r2SCAN+rVV10 run on cooperite (PtS) finished: unit-cell volume (Z = 2) = 74.01 Å³
DFT-r2SCAN run on MgTaPd2 (space group Cmmm) (remark: doubtful) finished: unit cell volume (16 atoms) = 254.9 Å³, volume per atom = 15.93 Å³
DFT-PBEsol run on Sr3SiH2 (space group Cmcm) finished: unit cell volume (Z = 4) = 586.1 Å³
r2SCAN+rVV10 run on BaGeO3 (space group P-1) finished: cell volume V (30 atoms) = 507.9 Å³
r2SCAN+rVV10 run on C2F4 (space group P2_1/c) finished: conventional cell volume = 139.8 Å³, number of atoms in the cell = 12
r2SCAN+D3(BJ) run on Nb2Mo2S7Se (space group P3m1) finished: unit cell volume = 227.2 Å³, number of formula units Z = 1
DFT-HSE06 run on Sb3GaAlN5 (space group R3m) finished: unit cell volume (hexagonal axes) = 452.1 Å³, number of atoms in the cell = 30
optB86b-vdW run on NbS2 (space group R-3m) finished: cell volume V (hexagonal axes) = 176.1 Å³, number of atoms in the cell = 9
PET-OMAD-S (machine-learned potential) run on NaAg2SbS4 (space group I-42m) finished: volume of the conventional unit cell = 392.2 Å³, number of formula units Z = 2, volume per atom = 24.51 Å³
DFT-PBEsol run on LaIrSiP (space group P4/nmm) finished: volume of the unit cell (8 atoms) = 155.2 Å³
DFT-r2SCAN run on Lu3Cu4Sn4 (space group Immm) finished: unit cell volume = 434.3 Å³, number of formula units Z = 2
r2SCAN+rVV10 run on CsCdAsCl6 (space group P312) finished: volume of the conventional unit cell = 294.3 Å³, number of formula units Z = 1